DFT results

crystal, space group, theory, result
CsBaPS4, Pnma, r²SCAN+rVV10, shear modulus μ 12.6 GPa; Young's modulus of elasticity 32.5 GPa; Poisson's ratio (μ) 0.29; density 3.59 g cm⁻³; bulk modulus of elasticity 25.9 GPa; AU 0.88
Mg2GaGe, P2_1/m, r2SCAN, shear modulus μ 33.8 GPa; Young's modulus of elasticity 85.1 GPa; Poisson's ratio (μ) 0.26; density 4.02 g cm⁻³; bulk modulus of elasticity 57.6 GPa; AU 0.93
KLiMgS2, I-4m2, r2SCAN, shear modulus μ 12.3 GPa; Young's modulus of elasticity 32.2 GPa; Poisson's ratio (μ) 0.31; density 2.01 g cm⁻³; bulk modulus of elasticity 27.8 GPa; AU 6.3
CaMgZn4Al4Ge4, P-3m1, r2SCAN, shear modulus μ 40 GPa; Young's modulus of elasticity 99 GPa
CsZr3F13, P-3m1, r2SCAN, shear modulus μ 22 GPa; Young's modulus of elasticity 58 GPa
SrSc4Au5, P4/mmm, r2SCAN, shear modulus μ 35.6 GPa; Young's modulus of elasticity 95.1 GPa; Poisson's ratio (μ) 0.33; density 10 g cm⁻³; bulk modulus of elasticity 95.5 GPa; AU 0.17
LaTi4N6, Cmcm, r2SCAN, shear modulus μ 147 GPa; Young's modulus of elasticity 364 GPa
Zn3(BO3)2, P-1, r2SCAN, shear modulus μ 32.5 GPa; Young's modulus of elasticity 86.4 GPa; Poisson's ratio (μ) 0.33; density 4.19 g cm⁻³; bulk modulus of elasticity 65.3 GPa; AU 2.8
Sc6CuIn2, P-62m, r2SCAN, shear modulus μ 43.4 GPa; Young's modulus of elasticity 108 GPa; Poisson's ratio (μ) 0.25; density 4.62 g cm⁻³; bulk modulus of elasticity 71.0 GPa; AU 0.14
K3Na(SeO4)2, C2/c, r2SCAN, shear modulus μ 20.7 GPa; Young's modulus of elasticity 51.6 GPa; Poisson's ratio (μ) 0.24; density 3.19 g cm⁻³; bulk modulus of elasticity 33.6 GPa; AU 0.30
BaSc2Bi2, I4/mmm, r²SCAN+rVV10, shear modulus μ 18.9 GPa; Young's modulus of elasticity 49.0 GPa; Poisson's ratio (μ) 0.30; density 6.60 g cm⁻³; bulk modulus of elasticity 40.1 GPa; AU 0.03
Cs6US6, R-3, r²SCAN+rVV10, shear modulus μ 11.1 GPa; Young's modulus of elasticity 28.9 GPa; Poisson's ratio (μ) 0.30; density 4.60 g cm⁻³; bulk modulus of elasticity 22.7 GPa; AU 2.1